According to optB88-vdW, L12 VRh3 has a conventional cell volume (4 atoms) of 54.85 Å³.